Task: estimate the r²SCAN result for TaNbN2 (Pmma) (-0.5% uniaxial strain along [010]).
Answer: DOS within ~0.2 eV of E$_{F}$ 0.161 states/eV per atom, E$_{strain}$ 0.310 meV atom⁻¹ and uniaxial stress (tension positive) -2.677 GPa

Task: estimate the GGA-PBE result for hexagonal nickel antimonide (pressure: 5 GPa).
Answer: DOS within ~0.2 eV of E$_{F}$ 0.467 states/eV per atom

Task: estimate the DFT-LDA result for Hf2Au (I4/mmm) (+1.6% biaxial strain in the (001) plane).
Answer: DOS within ~0.2 eV of E$_{F}$ 0.396 states/eV per atom and average v$_{F}$ 4.514 10⁵ m/s

Q: What does DFT-LDA give for the (11-20) surface plane of rhombohedral NiPt (#166) (d$_{slab}$ = 9.4 Å)?
A: The DOS within ~0.2 eV of E$_{F}$ is 1.688 states/eV per atom, the DOS spin polarization near E$_{F}$ is -60.54 % and the highest spin magnetic moment among all atomic sites is 0.891 μB.